DFT results

crystal; space group; system; functional; remark; result
Li4CrSnO6; C2; -; r2SCAN + spin-orbit coupling; -; orbital magnetic moment of chromium with spins along the b axis -0.039 μ_B
Sr2Au3Zn5 (321); Ibam; -; r²SCAN; -; surface energy 0.80 J m⁻²
RbAlPH; P63mc; -1.5% (0001) biaxial strain; GGA-PBEsol; -; minimum optical phonon frequency ω_min at the Γ point (imaginary modes negative) 63.01 cm-1
TiGeO4; I-4m2; -3% biaxial strain in the (001) plane; GGA-PBEsol; -; V/N 10.8 Å³ per atom
1:2 ordered perovskite barium magnesium niobate; -; point defect H(i); r2SCAN with HSE06 band edges; further charges may be stable; "0–0 transition energy for hole capture starting from charge state 0 3.80 eV; reorganization energy for hole capture by the q = 0 defect 0.85 eV; mean phonon energy of the q → q + 1 hole-capture transition with q = 0 78 meV; HR factor S, lower limit (h⁺ capture, charge state 0) 11.0; ΔEb (classical, nonradiative hole capture, q = 0) 2.54 eV; emission peak energy for radiative hole capture in charge state 0 2.94 eV"
scheelite calcium tungstate; -; structure relaxed at the r²SCAN level; G₀W₀@PBE; -; computed Eg 6.33 eV
BaSrHfSnO6; F-43m; -; r²SCAN; signs depend on the cell's orientation; second-order NLO tensor element d14 0.04 pm/V
ScSi/CdSe(0001) interface; -; -; r2SCAN with HSE06 band edges; "this method failed a lab check: a barrier's change between two contacts on one III–V crystal; this method failed a lab check: a barrier's change between two nitrides or other such compounds on Si or Ge"; "φBn -0.922 eV; φBp 2.34 eV"
HfTaSi2CGe3; Cm; -; LDA; doubtful: it includes the strain energy of another functional's geometry; enthalpy of formation 0.10 eV atom⁻¹
AgSn4; Ccce; -; BEEF-vdW; without LO-TO splitting; highest optical phonon frequency at Γ 131 cm-1
Pca21 ZrO2(110) on Pbcn MgTe2O5(001); -; -; r2SCAN+rVV10; -; "work of separation 0.870 J m⁻²; minimum interfacial distance 2.11 Å; potential step due to the interface dipole -0.0209 eV"
HfTi2Ni9; P4/mmm; -; r²SCAN; -; "interband ε2 at 0.5 eV 5.9; interband ε2 at 0.75 eV 6.9; interband ε2 at 1 eV 19; interband ε2 at 1.25 eV 38; interband ε2 at 1.5 eV 48; interband ε2 at 2 eV 52"
BaMgSiSe4; P21/m; -; r2SCAN+rVV10; -; "E above hull 78 meV atom⁻¹; E_coh 4.13 eV atom⁻¹; D_calc 4.50 g/cm^3"
BaMo3O10; P21/c; interstitial O, in the growth that favours it most; r2SCAN with HSE06 band edges; -; "defect formation energy of the +4 charge state for EF at the valence band edge -2.13 eV; defect formation energy of the +3 charge state for EF at the valence band edge -1.91 eV; defect formation energy of the +1 charge state for EF at the valence band edge 0.68 eV; defect formation energy of the 0 charge state for EF at the valence band edge 2.28 eV; defect formation energy of the -1 charge state for EF at the valence band edge 5.74 eV; defect formation energy of the -2 charge state for EF at the valence band edge 8.01 eV"
Ni2Rh6Pt; C2/m; -; r²SCAN; -; "magnetisation μ0M 0.41 T; spin polarization at the Fermi level -1 %"
Mg4ZnS4Te; Imm2; -; r²SCAN; -; CBM effective mass 0.28 m_0
Rh4Ni5; -; (100) slab, film thickness ~8 Å, {110}-oriented with respect to the parent cubic axes; GGA-PBEsol; -; "lattice constant a 3.598 Å; unit cell dimension b 7.725 Å; mean NN distance 2.455 Å; z_max − z_min of the atomic positions 6.327 Å"
Ag2BeSnS4; I-4; -; r²SCAN; -; "E above hull 2 meV atom⁻¹; E_coh 3.62 eV atom⁻¹; D_calc 4.62 g/cm^3; ΔHf (incl. SOC) -0.542 eV atom⁻¹"
La2AgSbS5; Cmc21; -; r²SCAN; -; "mh* along b 0.63 m_0; m*h,∥c 0.79 m_0; a-axis hole mass mh,a 1.1 m_0"
Fm-3m Mg2Sn(110) on P3221 SiO2(01-11); -; -; r2SCAN+rVV10; -; "work of separation 1.43 J m⁻²; minimum interfacial distance 1.98 Å; potential step due to the interface dipole 0.138 eV"
Rh0.75Mn0.25Sn2; I4/mcm; substitutionally disordered alloy; r²SCAN; -; enthalpy of formation -0.26 eV atom⁻¹
Ti3Ni4Zn2; P-3m1; -; r²SCAN; -; "CIE 1976 lightness 78; a* coordinate in CIELAB color space -1; CIE 1976 b* coordinate -4; chroma in the CIE L*a*b* colour space 4"
Sr2TaO3N; Cmcm; -; r²SCAN; -; ΔE(VB1–VB2) 0.96 eV
TaNi6Ga; P-6m2; -; r²SCAN; -; "reflectivity (450 nm) 57 %; reflectivity (550 nm) 58 %; reflectivity (633 nm) 62 %; reflectivity (650 nm) 62 %"
LiFeP; P4/nmm; -; r²SCAN; -; θCW -1240 K
KZn2(HPO4)(PO4); P-1; -; r²SCAN; -; "m*_DOS (electrons) 0.54 m_0; effective density of states in the conduction band at 300 K 9.8e+18 cm⁻³; energy separation between the two lowest conduction bands 1.64 eV; effective hole mass 8.0 m_0; density of states effective mass of holes 11 m_0; effective density of states in the valence band at 300 K 9e+20 cm⁻³"
ε-indium sulfide; -; point defect Zn(In), under the most favorable growth conditions for the defect; r2SCAN with HSE06 band edges; -; "defect formation energy of the +3 charge state for EF at the valence band edge -0.41 eV; defect formation energy of the +2 charge state for EF at the valence band edge 0.64 eV; defect formation energy of the +1 charge state for EF at the valence band edge 1.52 eV; defect formation energy of the -1 charge state for EF at the valence band edge 2.29 eV"
Sr2Ni2As2N; C2/m; -; r²SCAN; -; "elastic modulus c11 129 GPa; elastic modulus c12 40.8 GPa; elastic modulus c13 39.5 GPa; elastic modulus c22 145 GPa; elastic modulus c23 52.7 GPa; elastic modulus c33 97.8 GPa"
NaNp2F9; Pnma; -; r2SCAN+U; -; enthalpy of formation -3.84 eV atom⁻¹
BaCu3As2; C2/m; -; r²SCAN; -; "D_calc 6.82 g/cm^3; formation energy ΔEcp relative to the most competing phases 6 meV atom⁻¹; E_coh 3.76 eV atom⁻¹; total DOS at the Fermi energy 0.33 per eV per atom"
rocksaline MgMoN2; -; -; QSGW; -; QSGW direct band gap 2.39 eV
K2BaPtO4; I-4m2; -; r²SCAN; -; "lattice constant a 6.300 Å; cell length c 6.998 Å; D_calc 5.675 g/cm^3; mean NN distance 2.233 Å"